Formula; Symmetry; Theory; Spin polarization at the Fermi level [%]
nickel telluride (Ni3Te4); Fd-3m; DFT (r2SCAN); -1